DFT results

Calculations on Zn5Hg2SeTe6 in Imm2, #44 with GGA-PBE yield a unit cell volume of 852.0 Å³ and a number of atoms in the cell of 28.
Calculations on ScGaN2 in C2/m, #12 with PET-OMAD-S (machine-learned potential) yield a volume of the unit cell (24 atoms) of 249.3 Å³.
With GGA-PBEsol, we obtain for bcc Ag a volume of the conventional unit cell (2 atoms) of 33.51 Å³.
With PET-OMat-S (machine-learned potential), we obtain for L10 NiFe (remark: not the ground state) a cell volume of 22.38 Å³, a number of atoms in the cell of 2 and a volume per atom of 11.19 Å³.